Boltzmann equation in r2SCAN+U run on FePtO4 [Cmmm] (remark: without scattering by electrons or spins; metallic, and in good metals electrons carry most of the heat; the lattice part leaves out scattering by electrons, so may be too high) finished: r2SCAN+U Boltzmann-transport phonon thermal conductivity anisotropy factor (highest/lowest direction) at T = 300 K = 3.79, κ_lat along the lowest-conductivity axis (T = 300 K, BTE, r²SCAN+U) = 18.01 W m⁻¹ K⁻¹, average lattice thermal conductivity at 300 K (r2SCAN+U) = 39.42 W m⁻¹ K⁻¹